Simulation summary

Crystal, Space group, Case, Method, Remark, Result
La8Ni2C, C2/m, -, r2SCAN, -, mean Bader charge (La) 0.66 e; mean Bader charge (Ni) -1.63 e; mean Bader charge (C) -1.99 e
substitutional Ti on the Co site at the CoSi2(001)/Si(001) interface (7-fold model), -, 1.69·10¹⁴ at./cm², HSE06, another sort of site lies lower; a lone dopant may differ; an idealized interface; the same calculation in r2SCAN failed its lab check, electron barrier 0.50 eV; hole barrier 0.65 eV
rhombohedral CdAlSbS, "R3m, #160", -, r²SCAN+rVV10, -, energy above hull 36 meV/atom; cohesive energy 3.29 eV/atom; density 4.51 g/cm³; formation energy with spin-orbit coupling -0.555 eV/atom
La2Y3Pt2, C2/m, -, r2SCAN, -, elastic constant (C44) 24.1 GPa; elastic constant (C55) 22.7 GPa; elastic constant (C66) 25.4 GPa; elastic constant (C15) 0.1 GPa; elastic constant (C25) -1.8 GPa; elastic constant (C35) -2.9 GPa
orthorhombic Ba2ZnAs2, "Cmc21, #36", -, r²SCAN+rVV10, -, "electrons per atom (filled shells, Ba 5p) 6.0; band centre from the valence band top (filled shells, Ba 5p) -13.44 eV; electrons per atom (filled shells, Zn 3d) 10; band centre from the valence band top (filled shells, Zn 3d) -7.31 eV; electrons per atom (filled shells, As 4s) 1.8; band centre from the valence band top (filled shells, As 4s) -10.00 eV"
MgBe2ZnSe3S, Cm, -, r2SCAN, -, energy of formation -1.04 eV per atom
tetragonal Zr4FeCo3, "I4/mmm, #139", -, r2SCAN, -, net moment 0.40 μB per atom
orthorhombic In2(O2)F6, "Fmmm, #69", -, r²SCAN+rVV10, -, mean Bader charge (In) 2.22 e; mean Bader charge (O) 0.00 e; mean Bader charge (F) -0.74 e
trigonal Nb3W2Mo4, "P-3m1, #164", -, r2SCAN, -, shear modulus 107 GPa; Young's modulus 280 GPa; Poisson ratio 0.31; density 11.6 g/cm³; hydrostatic bulk modulus 251 GPa; universal anisotropy index 0.40
tetragonal TiMo2Al2(100) surface, "P4/mbm, #127", 10.1 Å thin film, r2SCAN, -, work function 4.22 eV
monoclinic La5YP6, "C2/m, #12", -, r²SCAN+rVV10, -, bulk over shear modulus 1.59; longitudinal sound speed 5.41 km/s; transverse sound speed 3.17 km/s; mean sound speed 3.51 km/s; Debye temperature 349 K; minimum lattice thermal conductivity 0.73 W/(m K)
AgInGa6, Pmm2, -, r2SCAN, -, "electrons per atom (filled shells, Ga 4s) 1.2; band centre from the Fermi level (filled shells, Ga 4s) -5.72 eV; electrons per atom (filled shells, Ga 4p) 1.9; band centre from the Fermi level (filled shells, Ga 4p) -3.95 eV"
tetragonal YAgF4, "P4/mmm, #123", -, r2SCAN, -, shear modulus 32.1 GPa; Young's modulus 85.9 GPa; Poisson ratio 0.34; density 5.31 g/cm³; hydrostatic bulk modulus 86.9 GPa; universal anisotropy index 0.89
TaMo5, Cmmm, -, PET-OMat-S (machine-learned potential), -, lowest optical phonon at the zone centre (negative if imaginary) 152.6 cm⁻¹
Pt(111) on ScB2(0001), -, -, r²SCAN+rVV10, -, work of separation 5.64 J/m²; shortest distance across 2.52 Å; contact potential 1.82 eV
hexagonal Sr2CuAgP2, "P-6m2, #187", -, r2SCAN, -, energy of formation -0.90 eV per atom